First-principles data

* Ga3 H1 Sb2 Te1 (Cmc2_1): r2SCAN+D4 unit cell volume (28 atoms) 753.5 Å³, volume per atom 26.91 Å³